First-principles data

| Formula | Symmetry | System | Theory | Result |
|---|---|---|---|---|
| ordered CaTe0.75S0.25 | P4/mmm, #123 | element: S | r²SCAN+rVV10, harmonic | upper edge divided by lower edge of the lowest-frequency gap in the r2SCAN phonon spectrum (set to 1 without a gap) 1; ZPVE (r²SCAN) 25.6 meV atom⁻¹; r2SCAN phonon entropy S_ph(298 K) 76.6 J/(mol K); average vibrational frequency of S (r2SCAN) 161 cm^-1; r²SCAN average force constant of sulfur 54 N/m; single-axis r.m.s. atomic displacement √⟨u²⟩ of S at T = 0 K (r2SCAN meta-GGA) 0.0612 Å |
| HfSc2MgTe6 | P-31m, #162 | - | r²SCAN+rVV10, harmonic | upper edge divided by lower edge of the lowest-frequency gap in the r2SCAN phonon spectrum (set to 1 without a gap) 1.08; ZPVE (r²SCAN) 24.1 meV atom⁻¹; r2SCAN phonon entropy S_ph(298 K) 401 J/(mol K) |
| Sc2TeS2 | Fddd, #70 | - | r²SCAN, harmonic | upper edge divided by lower edge of the lowest-frequency gap in the r2SCAN phonon spectrum (set to 1 without a gap) 1; ZPVE (r²SCAN) 35.3 meV atom⁻¹; r2SCAN phonon entropy S_ph(298 K) 153.5 J/(mol K) |
| ZnRh | Pm-3m, #221 | - | r²SCAN, harmonic | upper edge divided by lower edge of the lowest-frequency gap in the r2SCAN phonon spectrum (set to 1 without a gap) 1; ZPVE (r²SCAN) 31.3 meV atom⁻¹; r2SCAN phonon entropy S_ph(298 K) 65.2 J/(mol K) |